Computed values

[r²SCAN] Cu2 Pd3 Zn1 in P-3m1, #164: atomic volume = 13.4 Å^3/atom
[r2SCAN with HSE06 band edges] Sr6Sc2Al4O15 in C2, Fe on Sc's site: ZPL energy for hole capture by the -1 charge state = 3.59 eV, reorganization energy for hole capture by the q = -1 defect = 1.15 eV, mean phonon energy of the q → q + 1 hole-capture transition with q = -1 = 65 meV, lower limit of the Huang-Rhys parameter for hole capture at q = -1 = 17.8, classical activation barrier to radiationless hole capture at a centre of charge -1 = 1.28 eV, luminescence band maximum for radiative capture of a hole by the defect with charge -1 = 2.43 eV